Calculated properties

Formula  Space group  Theory  Energy of mixing from Ba3ScO and Ba3PbO in the Pm-3m structure [meV/atom]
Ba₆ScPbO₂  Fm-3m  LDA  36.80